Al5As3S3 [Pmm2], at 300 K by r2SCAN -> κL along a in a single 100 nm grain 15 W/m·K, intragrain lattice thermal conductivity along b for a grain size of 100 nm 4.8 W/m·K, lattice contribution to the thermal conductivity along c within one grain of size 100 nm 6.9 W/m·K
mercurous tungstate (Hg2WO4) [C2/c, No. 15], 300 K by r2SCAN+rVV10 -> κL along a in a single 100 nm grain 1.7 W/m·K, intragrain lattice thermal conductivity along b for a grain size of 100 nm 0.79 W/m·K, lattice contribution to the thermal conductivity along c within one grain of size 100 nm 2.1 W/m·K
Ba3FeUS6 [R-3c], at 600 K by r2SCAN+rVV10 -> κL along a in a single 100 nm grain 0.64 W/m·K, intragrain lattice thermal conductivity along b for a grain size of 100 nm 0.64 W/m·K, lattice contribution to the thermal conductivity along c within one grain of size 100 nm 0.89 W/m·K
Eu2H3Br [P-3m1, No. 164], 300 K by r2SCAN -> κL along a in a single 100 nm grain 2.5 W/m·K, intragrain lattice thermal conductivity along b for a grain size of 100 nm 2.5 W/m·K, lattice contribution to the thermal conductivity along c within one grain of size 100 nm 2.1 W/m·K
Zn2GaCr3Se8 [R-3m, No. 166], 300 K by r2SCAN -> κL along a in a single 100 nm grain 3.7 W/m·K, intragrain lattice thermal conductivity along b for a grain size of 100 nm 3.7 W/m·K, lattice contribution to the thermal conductivity along c within one grain of size 100 nm 3.5 W/m·K
BaSr2Fe2O6 [I4/mmm, No. 139], 300 K by r2SCAN+U -> κL along a in a single 100 nm grain 3.7 W/m·K, intragrain lattice thermal conductivity along b for a grain size of 100 nm 3.7 W/m·K, lattice contribution to the thermal conductivity along c within one grain of size 100 nm 2.6 W/m·K
Y2VO4(PO4) [I-4m2, No. 119], 600 K by r2SCAN -> κL along a in a single 100 nm grain 3.2 W/m·K, intragrain lattice thermal conductivity along b for a grain size of 100 nm 3.2 W/m·K, lattice contribution to the thermal conductivity along c within one grain of size 100 nm 4.6 W/m·K
zinc oxide (ZnO) [R3m, No. 160], 300 K by r2SCAN -> κL along a in a single 100 nm grain 20 W/m·K, intragrain lattice thermal conductivity along b for a grain size of 100 nm 20 W/m·K, lattice contribution to the thermal conductivity along c within one grain of size 100 nm 18 W/m·K